evGW0@PBEsol run on AsRb3Se4 (space group I-43m, cubic) finished: computed min. direct gap = 3.396 eV
r2SCAN+rVV10 run on C22H14F2 (space group P-1, triclinic) finished: conduction-band effective mass at 3° from the a axis = 1.9 m_0, conduction-band effective mass 5° off the ac-plane normal = 10 m_0, m_e* (⊥ ab) = 40 m_0
HSE06 hybrid DFT run on Fe2O6W (space group Pbcn, orthorhombic) finished: net magnetization = 0.0 Bohr magnetons per atom
r2SCAN+U run on MgNi2O4 (space group I41/amd) finished: ratio of bulk modulus to shear modulus = 2.61, longitudinal sound velocity = 7.21 km s⁻¹, shear wave velocity = 3.63 km s⁻¹, mean sound speed = 4.07 km s⁻¹, T_D = 563 K, glass limit of κ_lat = 1.7 W/m-K
HSE06+SOC run on BaCuScSe3 (space group Cmcm, orthorhombic) finished: undoped electrical conductivity over relaxation time along the a axis at 900 K = 0.0015 ×10¹⁸ per Ω m s, intrinsic b-axis conductivity per unit relaxation time (σ_b/τ) at T = 900 K = 0.00051 ×10¹⁸ per Ω m s, intrinsic electrical conductivity in the c direction divided by the relaxation time at 900 K = 0.00069 ×10¹⁸ per Ω m s
r2SCAN+rVV10 run on CsGeOSe2Tl (space group C2/m, monoclinic) finished: V_zz(Cs) = 6.96 ×10²¹ V/m², electric field gradient asymmetry η at the cesium nucleus = 0.35, magnitude of C_Q(Cs) = 0.577 MHz, frequency of the uppermost Cs NQR line = 0.122 MHz, V_zz(Tl) = -16.9 ×10²¹ V/m², electric field gradient asymmetry η at the thallium nucleus = 0.02
r2SCAN meta-GGA run on La3Ni4Zn4 (space group Immm, orthorhombic) (remark: metallic, and in good metals electrons carry most of the heat) finished: ratio of bulk modulus to shear modulus = 5.71, longitudinal sound velocity = 3.62 km s⁻¹, shear wave velocity = 1.36 km s⁻¹, mean sound speed = 1.55 km s⁻¹, T_D = 175 K, glass limit of κ_lat = 0.51 W/m-K
r2SCAN+rVV10 run on Sr(0001) on a Nb3Si2(111) substrate finished: interfacial work of separation = 1.93 J m⁻², minimum atom–atom distance between film and substrate = 2.94 Å, contact potential across the interface = -2.03 eV
r2SCAN+rVV10 run on NaPrTe2(100) surface (space group Fd-3m, cubic), top layer NaPrTe2, then NaPrTe2, from the bulk band edges (remark: 4f levels left out) finished: VBM depth below vacuum = 5.0 eV
r2SCAN meta-GGA run on AgS12Ti6 (space group C2/m, monoclinic) finished: average Bader volume of Ag = 17.7 Å^3, average Bader volume of Ti = 8.8 Å^3, average Bader volume of S = 26.2 Å^3
HSE06 hybrid DFT run on Ba2SrRuSe6 (space group R-3) (remark: doubtful) finished: ΔE_f = -1.2 eV per atom
r2SCAN meta-GGA run on As2P3SY6 (space group C2/m, monoclinic) finished: P 3p-band center vs. E_F (occupied states) = -2.99 eV, electron occupation of the 3p subshell per sulfur atom = 4.8, S 3p-band center vs. E_F (occupied states) = -4.76 eV